Calculated properties

Within r²SCAN+U, BiCrO4 (Fddd) is found to have a V/N of 14.1 Å3/atom.
Within r²SCAN+rVV10, tetragonal KLi2PSe4 (I-42m) is found to have an electron occupation of the 3p subshell per potassium atom of 6.0, a mean energy of the filled potassium 3p states measured from the valence band edge of -12.90 eV, an electron occupation of the 3p subshell per phosphorus atom of 2.9, an electron occupation of the 4p subshell per selenium atom of 4.8 and a mean energy of the filled selenium 4p states measured from the valence band edge of -1.89 eV.
Within r²SCAN+rVV10, orthorhombic C4H8ClLiO2 (P2_12_12_1) is found to have a shortest H–C distance of 1.09 Å, a shortest C–O distance of 1.43 Å, a shortest Li–O distance of 1.94 Å and a shortest Li–Cl distance of 2.30 Å.
Within r2SCAN meta-GGA, monoclinic ScW3N6 (C2/m) (no spin) is found to have a calculated density of 9.43 g/cc, an E_coh of 6.32 eV per atom and an electronic density of states at the Fermi level N(EF) of 0.197 per eV per atom.
BaLaAuTe3 (Pnma) (temperature: 300) was studied in Boltzmann equation in PET-MAD, on a structure that the potential relaxed and DFT didn't, where its relative coherence contribution to the lattice thermal conductivity at room temperature (BTE, machine-learned potential) equals 37.44 %, its fraction of the scattering of heat-carrying phonons arising from four-phonon (4ph) processes at room temperature in a Boltzmann transport calculation with a machine learning interatomic potential (MLIP) equals 15.0 %, its cutoff MFP giving half of the total lattice thermal conductivity at room temperature by the BTE with a machine-learned force field equals 3.8 nm, its lattice contribution to the a-axis thermal conductivity at room temperature (MLFF + BTE) equals 0.38 W m⁻¹ K⁻¹, its κ_lat along the b axis at room temperature from the phonon Boltzmann equation with a machine-learned potential equals 0.59 W m⁻¹ K⁻¹ and its lattice thermal conductivity along [001] at room temperature obtained by solving the BTE with MLIP force constants equals 0.29 W m⁻¹ K⁻¹.
Na2K (P63/mmc) was studied in PET-OMAD-S (machine-learned potential), where its Voigt–Reuss–Hill shear modulus equals 1.64 GPa, its Young's modulus (Voigt–Reuss–Hill average) equals 4.51 GPa, its elastic constant C11 equals 8.63 GPa, its elastic constant C12 equals 5.24 GPa, its elastic constant C13 equals 4.76 GPa and its elastic constant C33 equals 8.67 GPa.
monoclinic Bi9Sc6Ga8IrO36 (P2) was studied in r2SCAN meta-GGA, where its net magnetic moment μ equals 0.00 Bohr magnetons per atom.
cubic Ba2AgTaO6 (Fm-3m) was studied in r2SCAN meta-GGA, where its Néel transition temperature equals 330 K, its magnetic transition temperature from mean-field theory (MFT) equals 450 K, its Curie–Weiss temperature equals -452 K and its energy span of the magnon dispersion equals 188 meV.
InGa2Sb3 (Cc) was studied in r²SCAN+SOC (remark: The undoped crystal's own electrons and holes change the coefficient by 10 μV/K or more up to 10¹⁸ per cm³ at 300 K, up to 10¹⁹ at 600 K and up to 10¹⁹ at 900 K, and the second set's often at heavier doping and lower temperature too. Those values, of which some even have their sign reversed, hang on the gap, and on giving electrons and holes the same relaxation time. r2SCAN usually makes a gap too narrow. HSE06 gives these bands a gap of 0.40 eV), where its intrinsic S(300 K) along the σ_max axis equals -156 μV K⁻¹, its intrinsic S(600 K) along the σ_max axis equals -112 μV K⁻¹, its intrinsic S(900 K) along the σ_max axis equals -151 μV K⁻¹, its 300 K undoped thermopower along the axis of second-highest σ equals -162 μV K⁻¹, its 600 K undoped thermopower along the axis of second-highest σ equals -115 μV K⁻¹ and its 900 K undoped thermopower along the axis of second-highest σ equals -133 μV K⁻¹.
monoclinic Ge2SiSe4 (P2_1/c) was studied in r²SCAN+rVV10, where its V/N equals 25.8 Å3/atom.
Within r2SCAN meta-GGA, hexagonal PrAuSn (P6_3mc) is found to have a density of states at the Fermi level with spin-orbit coupling of 0.15 per eV per atom.
Within MACE-MPA-0 (machine-learned potential), tetragonal Pd2NiPtSi2 (P-4m2) (1 + 1 superlattice) is found to have a Voigt–Reuss–Hill shear modulus of 42.94 GPa, a Young's modulus (Voigt–Reuss–Hill average) of 119.4 GPa, a maximum zone-centre vibrational frequency of the computational cell of 436.8 1/cm, a Poisson's ratio (Voigt–Reuss–Hill average) of 0.390, a polycrystalline longitudinal sound velocity of 4.813 km s⁻¹ and a polycrystalline shear wave velocity of 2.043 km s⁻¹.
tetragonal SiO2 (I4_1/amd) (+1% uniaxial strain along [100], other dimensions held) was studied in r2SCAN meta-GGA, where its strain-induced change in total energy equals 0.996 meV/atom and its σ_uniaxial (tensile > 0) equals 1.600 GPa.
Experiment gives K2Mo3O10 (C2/c) a density of 3.64 g/cm³ (single crystal, X-ray density, X-ray diffraction). Within r2SCAN meta-GGA, K2Mo3O10 (C2/c) is found to have an energy above the convex hull of 8 meV/atom, an E_coh of 5.34 eV per atom and a calculated density of 3.58 g/cc.
Within r²SCAN+rVV10, orthorhombic CaTeO4 (Pbcn) is found to have a calculated density of 4.69 g/cc, a formation energy with respect to competing phases of -36 meV/atom and an E_coh of 4.71 eV per atom.
Within r²SCAN+U, monoclinic Tl2YNpCl8 (P2/m) is found to have a magnetic moment at the Np site of 3.68 μB.